r²SCAN+rVV10 gives SnCo₂LaSi (#107) a cell volume (10 atoms) of 179.5 Å³.
r2SCAN meta-GGA predicts that Cs2KOsO6 (Pmn21) has a cell volume of 374.0 Å³ and a number of atoms in the cell of 20.
SCAN gives alpha-tricadmium diarsenide (#142) a unit-cell volume of 4104 Å³ and a number of atoms in the cell of 160.
r²SCAN+rVV10 predicts that Sn₂Se₃S (#5) (remark: doubtful: it relaxed to a cell whose proportions differ from the given one's by over 8%) has a unit cell volume of 356.0 Å³ and a number of formula units Z of 2.
r2SCAN meta-GGA predicts that TiSi₂N₄ (#62) has a unit-cell volume (Z = 4) of 280.3 Å³ and a volume per atom of 10.01 Å³.
r2SCAN meta-GGA gives TiScFeS₄ (#74) a conventional cell volume of 547.4 Å³ and a number of formula units Z of 4.
PW91 predicts that TiZrN₂ (#187) has a volume of the conventional unit cell of 43.38 Å³, a number of formula units Z of 1 and a volume per atom of 10.85 Å³.
r²SCAN+rVV10 predicts that KLuS₂ (potassium lutetium sulfide) (#166) has a conventional cell volume (hexagonal axes) of 291.4 Å³ and a number of atoms in the cell of 12.
r²SCAN+rVV10 gives Pt₂Co₃Si₅ (#123) a volume of the conventional unit cell (10 atoms) of 118.5 Å³.
SevenNet-l3i5 (machine-learned potential) predicts that NbGaCd₂O₆ (#123) has a cell volume of 125.0 Å³, a number of atoms in the cell of 10 and a volume per atom of 12.50 Å³.
optPBE-vdW predicts that ZnCdSe₂ (#31) has a unit cell volume of 215.1 Å³ and a number of formula units Z of 2.
HISS gives rock-salt indium monoarsenide (#225) a unit cell volume (8 atoms) of 180.1 Å³ and a volume per atom of 22.52 Å³.
r2SCAN meta-GGA gives IrLiF₆ (#148) a volume of the unit cell (hexagonal axes) of 292.7 Å³ and a number of formula units Z of 3.
PET-OMat-S+D3(BJ) (machine-learned potential) gives HgCsBr₃ (#186) a cell volume of 354.9 Å³ and a number of formula units Z of 2.
rev-vdW-DF2 gives GeBi₂Te₄ (#166) a volume of the conventional unit cell (hexagonal axes) of 681.8 Å³, a number of formula units Z of 3 and a volume per atom of 32.47 Å³.
MACE-MPA-0 (machine-learned potential) predicts that Sn₂Cu₂AgPd₃ (#6) has a unit cell volume (Z = 1) of 130.4 Å³ and a volume per atom of 16.30 Å³.